* B2 YRh (Pm-3m): PET-OMAD-S (machine-learned potential) Voigt–Reuss–Hill shear modulus 31.32 GPa, Young's modulus (Voigt–Reuss–Hill average) 85.85 GPa, c11 142.4 GPa, c12 94.39 GPa, c44 37.41 GPa, isotropic Poisson ratio (VRH) 0.370
* CsCl-type AgLi (Pm-3m, no. 221), biaxially strained by -1% in the (110) plane: PET-OMat-S (machine-learned potential) lowest optical phonon frequency at Γ (imaginary shown as negative) 304.2 1/cm
* CsMgTe3Y (Cmcm, no. 63): r2SCAN+rVV10 density 4.69 g/cm³, signed distance to the hull of all other phases (positive above) -10 meV per atom, cohesive energy (E_coh) 3.88 eV atom⁻¹
* MgCuSn (F-43m): r²SCAN formation energy from the elements -0.2 eV atom⁻¹
* IKO3 (Pna2_1, no. 33): r²SCAN static k value 7 [experimental value: IKO3 (P1): static permittivity 16.9 (at 2 MHz)]
* NiPd3 (Pm-3m, no. 221): LDA mean atomic volume 13 Å³/atom
* MgIn2S4 (Fd-3m): r²SCAN CBM effective mass 0.40 m_0
* Na2Te (Fm-3m, no. 225), biaxially strained by -0.8% in the (001) plane: PBE0@PBE calculated lowest direct bandgap 3.551 eV
* rutile-type O2Si: r2SCAN+D4 (remark: doubtful: it includes the strain energy of another functional's geometry) formation energy from the elements -3.0 eV atom⁻¹ [experimental value: formation enthalpy -874.4 kJ/mol (stishovite, 298 K)]
* CsCl-type LaCd (Pm-3m), at 2 GPa: LDA (remark: without LO-TO splitting) ω_max(Γ) 113 1/cm
* Hf9IrOs3Si (P6_3/mmc, no. 194): r²SCAN density 14.96 g/cm³, cohesive energy (E_coh) 7.27 eV atom⁻¹, DOS(EF) 0.523 per eV per atom
* F4RbTl (P-3m1, no. 164): HSE06 calculated minimum direct band gap 5.20 eV, density 5.98 g/cm³, signed distance to the hull of all other phases (positive above) 52 meV per atom [experimental value: F4RbTl (Pca21): density 5.77 g/cm³ (measured density)]
* half-Heusler GeNiTi (F-43m, no. 216): GGA-PBEsol hole effective mass mh* harmonically averaged over directions 0.877 m_0, Voigt–Reuss–Hill shear modulus 90.42 GPa, Young's modulus (Voigt–Reuss–Hill average) 228.3 GPa, c11 263.8 GPa, c12 108.2 GPa
* LaNiP (I4_1md, no. 109): r²SCAN mean atomic volume 19 Å³/atom
* Rb2PtSe2 (Immm): r2SCAN+rVV10 density 6.06 g/cm³, signed distance to the hull of all other phases (positive above) -94 meV per atom, cohesive energy (E_coh) 3.69 eV atom⁻¹
* ILuTe (P3m1, no. 156): r2SCAN+rVV10 (remark: without LO-TO splitting) ω_max(Γ) 161 1/cm